With r²SCAN, we obtain for Y2Ag3Zn in Fmmm an average Bader charge of Y of 1.65 e, an average Bader charge of Ag of -0.95 e and an average Bader charge of Zn of -0.46 e.
Calculations on Ni2Pt in Pnma, #62 with r²SCAN yield an average Bader charge of Ni of 0.25 e and an average Bader charge of Pt of -0.50 e.
Calculations on PdPt3Y4 in Pm, #6 with r²SCAN yield an average Bader charge of Y of 1.72 e, an average Bader charge of Pd of -1.43 e and an average Bader charge of Pt of -1.81 e.
Calculations on Ni8SbSn2 in Immm, #71 with r²SCAN yield an average Bader charge of Ni of -0.16 e, an average Bader charge of Sn of 0.50 e and an average Bader charge of Sb of 0.28 e.